We ran SOGGA on aluminum replacing silicon (AlSi) (site 1 of 3) in Ti5NbSi6 (space group #71) (1 in 12) and found that its density of states within about 0.4 eV of the Fermi energy is 0.598 states/eV per atom.

We ran DFT-r2SCAN on Pt3Pd3Ge8 (space group #6) (Pm order with 75% unlike pairs) and found that its density of states within about 0.4 eV of the Fermi energy is 0.338 states/eV per atom and its E − E(P2/m order, 100% unlike pairs) is -2.653 meV atom⁻¹.

When Al2FeSc (space group #63) (spins alternating (001) planes) is calculated with DFT-r2SCAN, the density of states within about 0.4 eV of the Fermi energy is 0.658 states/eV per atom and the maximum local spin moment is 1.793 Bohr magnetons.

We ran r²SCAN+D3(BJ) on a neutral sulfur-on-selenium antisite defect (SSe) (site 8 of 9) in Sn3Ti2SSe9 (space group #1) (30-atom cell) and found that its density of states within about 0.4 eV of the Fermi energy is 0.302 states/eV per atom.

When hafnium replacing cobalt (HfCo) in γ′-Co3Ta (1 in 24) is calculated with DFT (LDA), the density of states within about 0.4 eV of the Fermi energy is 1.073 states/eV per atom.

We ran DFT-PBEsol on B2 WMo (space group Pm-3m) and found that its density of states within about 0.4 eV of the Fermi energy is 0.553 states/eV per atom.

We ran vdW-DF2 on a neutral Ca-on-Pb antisite in CaPb3 (space group Pm-3m) (32-atom cell) (remark: doubtful) and found that its density of states within about 0.4 eV of the Fermi energy is 0.537 states/eV per atom.

We ran r²SCAN+rVV10 on a neutral Ba vacancy in BaIr (space group R-3m) (28-atom cell) (remark: doubtful) and found that its density of states within about 0.4 eV of the Fermi energy is 0.756 states/eV per atom and its total magnetization of the cell is 12.01 Bohr magnetons.

We ran DFT-PBEsol on MnPd8 (space group #139) (spins ferromagnetic) and found that its density of states within about 0.4 eV of the Fermi energy is 1.298 states/eV per atom, its DOS spin polarization near E_F is 14.41 % and its maximum local spin moment is 3.884 Bohr magnetons.

When Mg2OsRuO8 (space group P2) is calculated with r²SCAN+SOC (remark: doubtful), the density of states within about 0.4 eV of the Fermi energy is 0.322 states/eV per atom, the maximum local spin moment is 1.697 Bohr magnetons and the largest absolute orbital contribution to an atom's magnetic moment is 0.080 Bohr magnetons.

When CuS2 (space group R-3m) is calculated with MS-PBEl, the density of states within about 0.4 eV of the Fermi energy is 0.401 states/eV per atom.

When tellurium replacing sulfur (TeS) (4-fold site) in Co8RuS8 (space group #139) (1 in 16) is calculated with DFT-r2SCAN, the density of states within about 0.4 eV of the Fermi energy is 0.508 states/eV per atom.